Calculated properties

NiAsO<sub>3</sub> (space group No. 162) was studied in r²SCAN+U, where its unit cell volume equals 125.6 Å³ and its number of formula units Z equals 2.
Zr3Rh2PdIn3 (space group P-62m) was studied in DFT-PBEsol, where its unit cell volume (Z = 1) equals 167.2 Å³ and its volume per atom equals 18.58 Å³.
Within DFT-r2SCAN, MnAgZn (space group Pnma) is found to have a unit-cell volume of 187.1 Å³ and a number of atoms in the cell of 12.
CaIn intermetallic (space group No. 221) was studied in PET-MAD-S 1.6 (machine-learned potential), where its unit cell volume (2 atoms) equals 56.31 Å³.
TlBiTi2O6 (space group P4/mmm) was studied in r²SCAN+rVV10, where its cell volume equals 151.0 Å³ and its number of formula units Z equals 1.
Within DFT-PBEsol, BaCa<sub>2</sub>CdSi<sub>2</sub>O<sub>8</sub> (space group No. 164) is found to have a volume of the conventional unit cell of 188.7 Å³ and a number of formula units Z of 1.
Within DFT (LDA), half-Heusler LuNiSb is found to have a cell volume (Z = 4) of 227.4 Å³ and a volume per atom of 18.95 Å³.
Mn<sub>6</sub>SiB<sub>2</sub> (space group No. 71) was studied in DFT-r2SCAN, where its cell volume equals 378.0 Å³ and its number of formula units Z equals 4.
Within DFT-r2SCAN, the scandium lead germanide Sc<sub>4</sub>PbGe<sub>3</sub> (space group No. 8) is found to have a unit cell volume (Z = 2) of 330.2 Å³.
the gadolinium indium oxide GdIn<sub>3</sub>O<sub>6</sub> (space group No. 7) was studied in DFT-r2SCAN, where its cell volume V (Z = 8) equals 1045 Å³.
the magnesium zinc oxide MgZnO<sub>2</sub> (space group No. 8) was studied in DFT-PBEsol, where its conventional cell volume (16 atoms) equals 189.6 Å³ and its volume per atom equals 11.85 Å³.
GaB3N3As (space group Pmm2) was studied in PBE+D3(BJ), where its cell volume equals 98.15 Å³, its number of atoms in the cell equals 8 and its volume per atom equals 12.27 Å³.